Computed values

Q: What does r2SCAN give for Hf₂ScZr₇ (Immm, no. 71)?
A: The imaginary part of the interband dielectric function at 0.5 eV is 89, the imaginary part of the interband dielectric function at 0.75 eV is 56, the imaginary part of the interband dielectric function at 1 eV is 36, the imaginary part of the interband dielectric function at 1.25 eV is 31, the imaginary part of the interband dielectric function at 1.5 eV is 28 and the imaginary part of the interband dielectric function at 2 eV is 23.